Computed values

Nb2Ru4Zn3 (space group P-3m1)
functional: r2SCAN
average interband contribution to Im(ε) in the 800–2500 nm range: 31

Al4C3NV8 (space group P-3m1)
functional: r2SCAN
average interband contribution to Im(ε) in the 800–2500 nm range: 25

Ba2BiGe3Mg4 (space group P-4m2)
functional: r2SCAN
average interband contribution to Im(ε) in the 800–2500 nm range: 5.2

La-Co-Ni-Sn compound La6CoNiSn2 (space group I4/mmm)
functional: r2SCAN
average interband contribution to Im(ε) in the 800–2500 nm range: 34

Sr-Pd-Bi compound Sr2Pd2Bi (space group C2/c)
functional: r2SCAN+rVV10
average interband contribution to Im(ε) in the 800–2500 nm range: 22

Bi3GePd12 (space group P4/mmm)
functional: r2SCAN
average interband contribution to Im(ε) in the 800–2500 nm range: 29

Hf-Fe-Au compound Hf2FeAu (space group P4/mmm)
functional: r2SCAN
average interband contribution to Im(ε) in the 800–2500 nm range: 33

Mg3Cu4P4 (magnesium copper phosphide) (space group Immm)
functional: r2SCAN
average interband contribution to Im(ε) in the 800–2500 nm range: 7.9

Ti-Ni-Pd compound TiNiPd (space group C2/m)
functional: r2SCAN
average interband contribution to Im(ε) in the 800–2500 nm range: 28

Sr-Zr-Cu-Al compound SrZrCu4Al2 (space group P-6m2)
functional: r2SCAN
average interband contribution to Im(ε) in the 800–2500 nm range: 26

Ta5Mn4Pd (space group P4/mmm)
functional: r2SCAN
average interband contribution to Im(ε) in the 800–2500 nm range: 41

Mo5CrSi2 (molybdenum chromium silicide) (space group P-4m2)
functional: r2SCAN
average interband contribution to Im(ε) in the 800–2500 nm range: 44

Zn2InSb2 (space group I4/mmm)
functional: r2SCAN+rVV10
average interband contribution to Im(ε) in the 800–2500 nm range: 21

Yb-Ag-Sn compound YbAgSn (space group P-6m2)
functional: r2SCAN
average interband contribution to Im(ε) in the 800–2500 nm range: 26

TiVGeC (space group P63mc)
functional: r2SCAN
average interband contribution to Im(ε) in the 800–2500 nm range: 33

TiZnAl (space group P-6m2)
functional: r2SCAN
average interband contribution to Im(ε) in the 800–2500 nm range: 29

B2GeTa3 (space group P63/mmc)
functional: r2SCAN
average interband contribution to Im(ε) in the 800–2500 nm range: 25

ZrTaGaC (zirconium tantalum gallium carbide) (space group P-6m2)
functional: r2SCAN
average interband contribution to Im(ε) in the 800–2500 nm range: 33

La2AlSn2 (space group Immm)
functional: r2SCAN
average interband contribution to Im(ε) in the 800–2500 nm range: 25

NiRhAs (nickel rhodium arsenide) (space group Pnma)
functional: r2SCAN
average interband contribution to Im(ε) in the 800–2500 nm range: 30

Zr3AgO (zirconium silver oxide) (space group Cmcm)
functional: r2SCAN
average interband contribution to Im(ε) in the 800–2500 nm range: 29

Mn4GeC2As (space group P-6m2)
functional: r2SCAN
average interband contribution to Im(ε) in the 800–2500 nm range: 37

Ca-Pd-Au compound CaPd5Au7 (space group Imm2)
functional: r2SCAN
average interband contribution to Im(ε) in the 800–2500 nm range: 37

DyMoC2 (space group Pnma)
functional: r2SCAN
average interband contribution to Im(ε) in the 800–2500 nm range: 25

YAuSi2 (yttrium gold silicide) (space group Cmcm)
functional: r2SCAN
average interband contribution to Im(ε) in the 800–2500 nm range: 34

LaAg2Si2 (lanthanum silver silicide) (space group P4/nmm)
functional: r2SCAN
average interband contribution to Im(ε) in the 800–2500 nm range: 30

Sc3Au2Sn (space group Cmmm)
functional: r2SCAN
average interband contribution to Im(ε) in the 800–2500 nm range: 26

HfTiAuN (hafnium titanium gold nitride) (space group Cmcm)
functional: r2SCAN
average interband contribution to Im(ε) in the 800–2500 nm range: 35

Tl5TaSe6 (space group C2/m)
functional: r2SCAN+rVV10
average interband contribution to Im(ε) in the 800–2500 nm range: 12

Cu3Si (space group I4/mmm)
functional: r2SCAN
average interband contribution to Im(ε) in the 800–2500 nm range: 19

Mg-Pd-Au compound MgPd2Au2 (space group C2/m)
functional: r2SCAN
average interband contribution to Im(ε) in the 800–2500 nm range: 31

Ba3Ag2Si2 (barium silver silicide) (space group C2/m)
functional: r2SCAN
average interband contribution to Im(ε) in the 800–2500 nm range: 16